* Ir4Pt [R-3m]: DFT (r2SCAN) reflectance at a wavelength of 58.4 nm from time-dependent density functional theory 31.1 %, reflectance at a wavelength of 30.4 nm from time-dependent density functional theory 3.28 %, inverse absorption coefficient α⁻¹ at 58.4 nm from time-dependent density functional theory 3.4 nm, inverse absorption coefficient α⁻¹ at 30.4 nm from time-dependent density functional theory 12.3 nm